DFT results

## orthorhombic Na2CrO2 [Immm]
SevenNet-l3i5 (machine-learned potential) results
cell volume V: 139.5 Å³
number of atoms in the cell: 10

## zinc-blende ZnTe
PBE results
cell volume V (Z = 4): 234.5 Å³

## tetragonal CdPdAu6 [I4/mmm]
BLYP results
cell volume V (16 atoms): 310.1 Å³

## orthorhombic lead fluoride
PBEsol results
cell volume V (Z = 4): 189.7 Å³
volume per atom: 15.81 Å³

## orthorhombic Li4SrO [Pmmm]
r²SCAN results
cell volume V: 367.6 Å³
number of formula units Z: 3

## monoclinic Sr2Sn4Sb3As [Cm]
PBEsol results
cell volume V: 608.1 Å³
number of formula units Z: 2
volume per atom: 30.40 Å³

## monoclinic MgHg(SH)SCl [P21/m]
HSE06+D3 results
cell volume V: 243.0 Å³
number of formula units Z: 2

## tetragonal lithium perrhenate [I41cd]
PBEsol results
cell volume V (96 atoms): 1429 Å³
volume per atom: 14.89 Å³